Computed values

| Crystal | Space group | Theory | Result |
|---|---|---|---|
| cubic hafnium zirconium nitride HfZr₃N | Pm-3m | PBEsol + spin-orbit coupling | SC gap 0.16 meV; superconducting gap spread 56 %; London penetration depth λL 54 nm; coherence length 350 nm; phonon-enhanced Sommerfeld coefficient 15 mJ/(K² mol of formula units); total density of states at EF (spin up + spin down) 0.85 per eV per atom |
| tetragonal tantalum copper germanide Ta₄CuGe | I422 | DFT (r2SCAN) | SC gap 0.090 meV; London penetration depth λL 67 nm; coherence length 620 nm; phonon-enhanced Sommerfeld coefficient 11 mJ/(K² mol of formula units); total density of states at EF (spin up + spin down) 0.52 per eV per atom; plasma frequency ωp 3.5 eV |
| tetragonal strontium gold germanide SrAu₃Ge | P4/nmm | DFT (r2SCAN) | SC gap 0.74 meV; superconducting gap spread 29 %; London penetration depth λL 57 nm; coherence length 90 nm; phonon-enhanced Sommerfeld coefficient 12 mJ/(K² mol of formula units); total density of states at EF (spin up + spin down) 0.43 per eV per atom |
| tetragonal intermetallic Ta₈W | I4/mmm | PBEsol + spin-orbit coupling | SC gap 0.64 meV; superconducting gap spread 31 %; London penetration depth λL 37 nm; coherence length 100 nm; phonon-enhanced Sommerfeld coefficient 40 mJ/(K² mol of formula units); total density of states at EF (spin up + spin down) 1.10 per eV per atom |
| tetragonal barium palladium silicide BaPdSi₃ | I4mm | DFT (r2SCAN) | SC gap 0.47 meV; superconducting gap spread 43 %; London penetration depth λL 50 nm; coherence length 210 nm; phonon-enhanced Sommerfeld coefficient 6.6 mJ/(K² mol of formula units); total density of states at EF (spin up + spin down) 0.35 per eV per atom |
| V6SnSb | Pm-3 | PBEsol + spin-orbit coupling | SC gap 0.49 meV; superconducting gap spread 69 %; London penetration depth λL 89 nm; coherence length 62 nm; phonon-enhanced Sommerfeld coefficient 25 mJ/(K² mol of formula units); total density of states at EF (spin up + spin down) 0.82 per eV per atom |
| orthorhombic lanthanum nickel silicide LaNi₄Si | Cmmm | DFT (r2SCAN) | SC gap 0.017 meV; London penetration depth λL 59 nm; coherence length 3200 nm; phonon-enhanced Sommerfeld coefficient 13 mJ/(K² mol of formula units); total density of states at EF (spin up + spin down) 0.67 per eV per atom; plasma frequency ωp 3.9 eV |
| tetragonal ThNi₂B₂C | I4/mmm | DFT (r2SCAN) | SC gap 1.2 meV; superconducting gap spread 110 %; London penetration depth λL 50 nm; coherence length 48 nm; phonon-enhanced Sommerfeld coefficient 13 mJ/(K² mol of formula units); total density of states at EF (spin up + spin down) 0.54 per eV per atom |
| hexagonal intermetallic Ca₂IrAl₃ | P6₃/mmc | DFT (r2SCAN) | SC gap 0.072 meV; London penetration depth λL 70 nm; coherence length 850 nm; phonon-enhanced Sommerfeld coefficient 9.6 mJ/(K² mol of formula units); total density of states at EF (spin up + spin down) 0.48 per eV per atom; plasma frequency ωp 3.3 eV |
| hexagonal intermetallic MoRu₃ | P-6m2 | DFT (r2SCAN) | SC gap 1.4 meV; superconducting gap spread 32 %; London penetration depth λL 38 nm; coherence length 45 nm; phonon-enhanced Sommerfeld coefficient 16 mJ/(K² mol of formula units); total density of states at EF (spin up + spin down) 0.96 per eV per atom |